Calculated properties

r2SCAN meta-GGA predicts that orthorhombic zinc chromium nitride ZnCrN2 in Pna21 has a local magnetic moment on Cr of 1.70 μB.

HSE06 hybrid DFT predicts that monoclinic silver copper cobalt fluoride Ag2CuCoF6 in P21/c has a theoretical smallest direct band-gap energy E_g,dir of 3.16 eV.